First-principles data

## Nb4O15Rb5V (#1)
r2SCAN+rVV10 results
conventional cell volume: 378.8 Å³
number of formula units Z: 1
volume per atom: 15.15 Å³

## zirconium triselenide (ZrSe3) (#11)
vdW-DF-cx results
conventional cell volume (Z = 2): 186.4 Å³

## Ge2O8SiSn (#3)
PBEsol results
conventional cell volume (12 atoms): 113.9 Å³
volume per atom: 9.495 Å³

## Fe3Pt8Ru (#12)
PBEsol results
remark: not the ground state
conventional cell volume: 338.4 Å³
number of atoms in the cell: 24

## ScPt2Ag (P4/mmm)
HSE06 results
conventional cell volume (Z = 1): 65.25 Å³

## K4Ag2SbBi (Amm2)
r2SCAN results
conventional cell volume (16 atoms): 557.7 Å³

## Ge2NiPd2Pt (#115)
r2SCAN results
conventional cell volume: 88.17 Å³
number of atoms in the cell: 6

## Rh3PtGa2 (P2/m)
MACE-MPA-0 (machine-learned potential) results
conventional cell volume: 86.11 Å³
number of formula units Z: 1